Simulation summary

Q: What does PBEsol+DMFT give for NaTi₂O₄ (No. 44)?
A: The max. long-lived d moment (PM state) is 0.110 Bohr magnetons, the largest unscreened (instantaneous) d-shell local moment is 1.278 Bohr magnetons and the quasiparticle mass enhancement factor m*/m_b is 1.289.

Task: estimate the r²SCAN+rVV10 result for BaCu₂Te₂ (No. 62).
Answer: F_vib including zero-point energy at 50 K 18 meV/atom, F_vib including zero-point energy at 100 K 10 meV/atom, F_vib including zero-point energy at 200 K -19 meV/atom, F_vib including zero-point energy at 298 K -60 meV/atom, F_vib including zero-point energy at 600 K -231 meV/atom and F_vib including zero-point energy at 1000 K -517 meV/atom